Calculated properties

formula, symmetry, system, functional, remark, result, experiment
α-manganese molybdate, -, -, PBE+D3, D3 may have made this false, E_f -1.88 eV/atom, "formation enthalpy -1192 kJ/mol, or -2.059 eV/atom (298 K)"
cubic tungstic oxide, -, -, CHGNet 0.3.0 (machine-learned potential), without LO-TO splitting, maximum zone-center phonon frequency (no LO-TO splitting) 506 cm-1, -
manganese orthogermanate (Mn2GeO4), "Pbam, no. 55", -, r2SCAN+U shifted to the HSE06 gap, -, computed onset energy in excess of the band gap Eg 1.30 eV; direct absorption onset at α = 10 μm⁻¹ 5.19 eV; optical absorption coefficient for vertical transitions at a wavelength of 589 nm 0.00 per μm; ideal PCE at 0.5 μm absorber thickness (direct transitions only) 1.4 %, -
Li2Tl2IrO6, C2/m, -, HSE06, -, computed band gap Eg 0.00 eV, -
Ca2PdPt3Si4, "P-4m2, no. 115", -, r2SCAN, -, interband imaginary permittivity ε″ at 0.5 eV 52; interband imaginary permittivity ε″ at 0.75 eV 70; interband imaginary permittivity ε″ at 1 eV 43; interband imaginary permittivity ε″ at 1.25 eV 32; interband imaginary permittivity ε″ at 1.5 eV 21; interband imaginary permittivity ε″ at 2 eV 11, -
Li2PtCl4, "P4/mmm, no. 123", -, r2SCAN, -, computed band gap Eg 1.22 eV, -
CaB2C2, "I4/mcm, no. 140", -, r2SCAN, -, average volume of calcium atoms by Bader partitioning 12.0 Å3; average volume of boron atoms by Bader partitioning 3.3 Å3; average volume of carbon atoms by Bader partitioning 17.1 Å3, -
Rb2Pt(OH)6, "R-3, no. 148", -, r2SCAN, -, occupation n_4p per Rb atom 6.0; centre of gravity of the occupied Rb 4p states with respect to the top of the valence band -9.41 eV; occupation n_5d per Pt atom 7.7; centre of gravity of the occupied Pt 5d states with respect to the top of the valence band -3.14 eV; occupation n_2p per O atom 5.0; centre of gravity of the occupied O 2p states with respect to the top of the valence band -3.47 eV, -
Na2Bi4O7, "C2/c, no. 15", -, r2SCAN, -, formation energy relative to the convex hull 0.0 meV atom⁻¹; cohesive energy 3.80 eV/atom; ρ_calc 6.60 g/cm^3; DFT+SOC formation energy -1.288 eV/atom, -
BiF5, I4/m, holes, r2SCAN with spin–orbit coupling, "The holes are so heavy that they may hop rather than move in bands, which the calculation assumes", thermopower at 600 K for a doping level of 1e+18 cm⁻³ 900 μV K⁻¹; thermopower at 600 K for a doping level of 1e+19 cm⁻³ 702 μV K⁻¹; thermopower at 600 K for a doping level of 1e+20 cm⁻³ 504 μV K⁻¹; thermopower at 600 K for a doping level of 1e+21 cm⁻³ 306 μV K⁻¹, -
La4RuIr2, "C2/m, no. 12", -, r2SCAN, -, shear modulus μ 19.7 GPa; modulus of elasticity in tension 53.8 GPa; Poisson ratio (ν) 0.37; ρ_calc 9.68 g/cm^3; K 61.5 GPa; universal anisotropy 1.0, -
Mn2V3Sb(PO4)6, "P1, no. 1", -, r2SCAN+U, -, me* at 2° from b 28 m_0, -